{"compound": "BrCdHO", "space_group": "P63mc, hexagonal", "system": "+1.5% (0001) biaxial strain", "method": "r2SCAN", "unit-cell edge length a [angstrom]": 3.823, "unit-cell edge length c [angstrom]": 10.49, "mass density [g/cm³]": 5.234, "average distance from each atom to its closest neighbor [angstrom]": 1.766, "shortest Cd nearest-neighbour distance [angstrom]": 2.319, "maximum distance from Cd to its first-shell neighbors [angstrom]": 2.319}
{"compound": "YMnTeO6", "space_group": "C2/c", "method": "r2SCAN+U shifted to the HSE06 gap", "direct absorption onset at α = 1 μm⁻¹ [eV]": 3.22, "calculated absorption threshold measured from the band-gap energy [eV]": 0.03, "direct absorption onset at α = 10 μm⁻¹ [eV]": 4.66, "coefficient of direct absorption for 589 nm light [per μm]": 0.00, "η_max of an ideal 0.5 μm thick solar cell (direct transitions only) [%]": 1.0}
{"compound": "ZrPdZn4", "space_group": "P6/mmm", "method": "r2SCAN", "400–700 nm absorption cross section per volume of a sphere in water in the small-particle limit [μm²/μm³]": 18, "700–1350 nm absorption cross section per volume of a sphere in water in the small-particle limit [μm²/μm³]": 6.8}
{"compound": "Mg2PbSn2Te5", "space_group": "I4mm, tetragonal", "method": "HSE06", "unit-cell edge length a [angstrom]": 4.440, "unit-cell edge length c [angstrom]": 30.89, "mass density [g/cm³]": 6.170, "average distance from each atom to its closest neighbor [angstrom]": 2.996, "shortest Pb nearest-neighbour distance [angstrom]": 3.141, "maximum distance from Pb to its first-shell neighbors [angstrom]": 3.234}